Computed values

Al0.2857Mg0.1429O0.5714 glass, N_O defect, average over sites, Fermi level at the valence band maximum, referenced to the N2 and O2 molecules / r²SCAN (remark: the same calculation in HSE06 failed its lab check; a learned potential made the glass) / formation energy of the +1 charge state 4.99 eV / formation energy of the 0 charge state 5.52 eV / formation energy of the -1 charge state 6.67 eV
Na2U2O7 in C2/m / r²SCAN / U–O nearest-neighbor distance 1.84 Å / Na–O nearest-neighbor distance 2.33 Å
Cs4Ca3InBr12 in Im-3m / r2SCAN+rVV10 / energy offset ΔE to the next same-spin valence band 2.25 eV
CaRuxRh1−xO3 (x = 0.75) in Pnma, substitutionally disordered alloy / r²SCAN / alloy formation energy relative to the end members -16.8 meV per atom / mixing enthalpy interaction parameter -0.449 eV per shared site / net spin magnetization 0.35 μB per atom / mass density 5.56 g cm⁻³ / unit-cell volume increase over the Vegard value 0.2 %
La6Zn2Al in Immm / r²SCAN / L* 85 / redness (a*) -1 / b* coordinate in CIELAB colour space 3 / CIE 1976 a,b chroma 3
CaCoPtO6 in P312, on the lattice of CaIrPtO6 / GGA-PBEsol (remark: without LO-TO splitting) / highest-frequency Γ mode without LO–TO splitting 620 cm-1
RuPt8 in I4/mmm / r²SCAN / cell volume per atom 15.1 A^3/atom
CaZn in Pm-3m, (101) surface, 10.2 Å film / r²SCAN / E_surf 0.71 J/m^2
MnPt5 in Cmmm / r²SCAN / R(450 nm) 64 % / R(550 nm) 66 % / R(633 nm) 67 % / R(650 nm) 67 %
(100)-oriented ZnGeN2 surface in P21/c, Zn termination above N, from the bulk band edges / HSE / valence band maximum below the vacuum level 6.09 eV
C15H10BrFO in P-1 / r2SCAN+rVV10 shifted to the HSE06 gap / optical absorption edge at 10 μm⁻¹ (direct transitions only) 3.21 eV / α at 589 nm (direct transitions only) 0.00 per μm / photovoltaic efficiency limit of a 0.5 μm film from direct optical transitions 3.6 %
NiTe3 in Pnnm / r2SCAN+rVV10 / calculated Eg 0.00 eV
BaSr4O5 in R-3m / HSE / calculated Eg 4.21 eV
Ti6Ge in P21/m / r²SCAN / calculated Eg 0.00 eV
InZrS2 in R3m / r²SCAN / R(450 nm) 42 % / R(550 nm) 27 % / R(633 nm) 15 % / R(650 nm) 19 %
Ra2TeS in R-3m / r2SCAN+rVV10 shifted to the HSE06 gap / ordinary refractive index at 589 nm 2.35 / c-axis refractive index at 589 nm 2.36
Pd2Pt2Si in Cmmm / PET-OMat-S (machine-learned potential) / incompressibility 182 GPa
V3Se4S2 in P-6m2 / r2SCAN+rVV10 / electronic DOS at the Fermi energy 0.071 per eV per atom
TiTa5Nb2 in I4/mmm / r²SCAN / incompressibility 184 GPa
C17H19NO2S in Cc / r2SCAN+rVV10 / S NQCC (absolute value) 29.7 MHz / highest-frequency S NQR line 16.4 MHz
Ga7BN8 in Cm, N_i defect / r2SCAN with HSE06 band edges (remark: further charges may be stable) / trap level Et − Ev (0/-1) 2.45 eV / trap depth Ec − Et (0/-1) 0.94 eV / trap level Et − Ev (-1/-3) 3.15 eV
SrNpBr6 in C2/m / r2SCAN+rVV10 / E_hull 17 meV per atom / atomization energy per atom 3.86 eV per atom / mass density 4.63 g cm⁻³ / energy of formation including the spin-orbit interaction -1.886 eV per atom
BaSrMgWO6 in F-43m / HSE / calculated Eg 4.41 eV
Ca2ZrO4 in Pbam, Ca vacancy / HSE (remark: further charges may be stable) / trap level Et − Ev (+2/0) 0.86 eV / trap depth Ec − Et (+2/0) 4.61 eV / trap level Et − Ev (0/-2) 0.94 eV / trap depth Ec − Et (0/-2) 4.53 eV
TlSr2RuO6 in C2/m / r²SCAN / energy offset ΔE to the next same-spin valence band 0.16 eV
InNb4Te8 in Imm2 / r2SCAN+rVV10 / number of electrons in occupied 5s states per In atom 1.1 / occupied In 5s band center relative to the valence band maximum -6.28 eV / number of electrons in occupied 5p states per In atom 1.8 / number of electrons in occupied 4d states per Nb atom 4.2 / occupied Nb 4d band center relative to the valence band maximum -2.05 eV / number of electrons in occupied 5s states per Te atom 1.7
Sr6As3N in P21/c / r2SCAN+rVV10 / C44 25.2 GPa / C55 18.3 GPa / C66 23.6 GPa / C15 -1.7 GPa / C25 -6.3 GPa / C35 7.8 GPa
(010)-oriented Li5ReN4 surface in Pmmn, 13.4 Å thick film / DFT-LDA / valence band maximum below the vacuum level 4.36 eV
CuPt-ordered GaAlAs2 / r²SCAN / mean atoms-in-molecules (AIM) charge on Ga 0.77 e / mean atoms-in-molecules (AIM) charge on Al 2.08 e / mean atoms-in-molecules (AIM) charge on As -1.43 e
Sr2AgGa4Ge3 in P-4m2 / r²SCAN / mass density 5.96 g cm⁻³
HfTiN2 in P4/mmm / r²SCAN / Hf 5d PDOS at EF (states/eV/Hf atom) 0.33 / Ti 3d PDOS at EF (states/eV/Ti atom) 1.01 / N 2p PDOS at EF (states/eV/N atom) 0.11
CuInZrTe2S in Cmcm / HSE / calculated smallest direct band-gap energy Eg,dir 0.38 eV / calculated SOC-corrected band gap 0.21 eV / calculated lowest direct energy gap with spin–orbit effects 0.21 eV